DFT results

crystal & space group & case & functional & calculated band gap E$_g$ [eV] \\
\hline
tetragonal Ag$_2$MgGeTe$_4$ & #121 & same cell size and shape as K$_2$MgGeTe$_4$ & SCAN & 0.00 \\
rhombohedral Al$_7$PAs$_5$Sb & #160 & same cell size and shape as Ga$_7$PAs$_5$Sb & r²SCANh+SOC & 0.94 \\
rhombohedral SrBi$_2$PtO$_6$ & #146 & - & HSE06 & 2.60 \\
orthorhombic LaVS$_3$ & #62 & - & HSE06 & 0.99 \\